DFT results

Task: estimate the PBEsol result for Sc2GeTe4 (C2/m) (temperature: 300).
Answer: maximum directional κ_lat at T = 300 K from the phonon BTE with PBEsol force constants 2.08 W/(m K), κl,avg (300 K, isotopically pure, BTE, PBEsol) 1.64 W/(m K), τ_4ph⁻¹/τ_tot⁻¹ of heat-carrying modes (300 K, BTE, PBEsol) 9.0 %, phonon mean free path at 50% cumulative lattice thermal conductivity at 300 K (BTE, PBEsol) 12.5 nm, lattice thermal conductivity along the a axis at 300 K from the Boltzmann transport equation with the PBEsol functional 1.43 W/(m K) and b-axis lattice thermal conductivity κ_lat at 300 K (PBEsol, phonon BTE) 2.08 W/(m K)